First-principles data

Q: What does PET-OMat-S (machine-learned potential) give for Al3 As2 In2 Sb3 (No. 8)?
A: The unit-cell volume is 590.6 Å³, the number of atoms in the cell is 20 and the volume per atom is 29.53 Å³.

Q: What does DFT-PBE give for HfNiSi (F-43m)?
A: The unit-cell volume is 194.5 Å³ and the number of atoms in the cell is 12.

Q: What does DFT (r2SCAN) give for P1 Sr4 Ta1 (No. 164)?
A: The unit-cell volume (Z = 13) is 3500 Å³.

Task: estimate the rSCAN result for Po1 S1 Sr2 (No. 123).
Answer: unit-cell volume 137.2 Å³, number of atoms in the cell 4 and volume per atom 34.30 Å³

Q: What does DFT-PBEsol give for Ge1 Mo2 Si3 (No. 8)?
A: The unit-cell volume is 163.8 Å³, the number of atoms in the cell is 12 and the volume per atom is 13.65 Å³.

Task: estimate the SevenNet-l3i5 (machine-learned potential) result for Mo1 O6 W1 (No. 99).
Answer: unit-cell volume 116.4 Å³ and number of atoms in the cell 8

Task: estimate the PBEsol0 result for Li1 Sc1 Se4 Zn2 (No. 121).
Answer: unit-cell volume (Z = 2) 380.2 Å³

Q: What does DFT-PBEsol give for Hf1 Pb2 S6 Ti1 (No. 38)?
A: The unit-cell volume is 470.9 Å³, the number of atoms in the cell is 20 and the volume per atom is 23.55 Å³.

Q: What does r2SCAN+rVV10 give for Pt1 S1 Se1 (No. 156)?
A: The unit-cell volume is 59.46 Å³ and the number of atoms in the cell is 3.

Q: What does r2SCAN+rVV10 give for Hf1 N4 Nb1 Ru2 (No. 156)?
A: The unit-cell volume is 97.61 Å³ and the number of atoms in the cell is 8.

Task: estimate the r2SCAN+rVV10 result for Zn(NO<sub>3</sub>)<sub>2</sub>·2H<sub>2</sub>O (No. 14).
Answer: unit-cell volume (30 atoms) 276.9 Å³

Task: estimate the PBEsol+D3(BJ) result for S3 Sr1 (No. 41).
Answer: unit-cell volume 364.6 Å³ and number of atoms in the cell 16

Task: estimate the DFT-PBEsol result for Ag1 In4 Ti5 (No. 123).
Answer: unit-cell volume 180.1 Å³, number of atoms in the cell 10 and volume per atom 18.01 Å³

Task: estimate the r2SCAN+rVV10 result for Br4 Nb1 (No. 12).
Answer: unit-cell volume 576.0 Å³ and number of atoms in the cell 20

Task: estimate the DFT-PBEsol result for Ir1 Rh5 Sn8 (No. 2).
Answer: unit-cell volume (14 atoms) 274.6 Å³

Q: What does DFT (LDA) give for CaLi5 (P6/mmm)?
A: The unit-cell volume (6 atoms) is 133.9 Å³ and the volume per atom is 22.32 Å³.